DFT results

HSE06 with spin-orbit coupling predicts that Ag12Au4Te7Se (No. 1) has an excess of the least direct gap over the band gap by HSE06 with spin-orbit coupling of 0.08 eV and a narrowing of HSE06's band gap by spin-orbit coupling of 0.08 eV.